{"compound": "Al₄S₄TeSe", "space_group": "Cm, #8", "system": "under biaxial strain of -4.5% in the (100) plane, other dimensions fixed", "method": "HSE06+D3(BJ)", "minimum optical phonon frequency ω_min at the Γ point (imaginary modes negative) [cm⁻¹]": 62.24}